Formula & Space group & Method & Remark & Result \\
\hline
bismuth indium sulfide Bi3InS6 & P2_1/m & r²SCAN+rVV10 & - & single-crystal elastic constant C11 65.4 GPa; single-crystal elastic constant C12 15.5 GPa; single-crystal elastic constant C13 21.8 GPa; single-crystal elastic constant C22 97.4 GPa; single-crystal elastic constant C23 31.3 GPa; single-crystal elastic constant C33 39.2 GPa \\
glassy B13Fe56Ga11Nb20 & - & r2SCAN & a learned potential made the glass & harmonic specific heat at 100 K 0.216 J/(g K); harmonic specific heat at 150 K 0.292 J/(g K); harmonic specific heat at 200 K 0.334 J/(g K); harmonic specific heat at 250 K 0.360 J/(g K); harmonic specific heat at 300 K 0.376 J/(g K); harmonic specific heat at 400 K 0.394 J/(g K) \\
Mn-Ni-Rh compound Mn6NiRh & P4/mmm & r2SCAN & - & real part of the relative permittivity at 633 nm 6.2; ε″(633 nm) 34 \\
Au-In compound AuIn4 & I4_1/a & r2SCAN & - & ΔEf -0.15 eV atom⁻¹ \\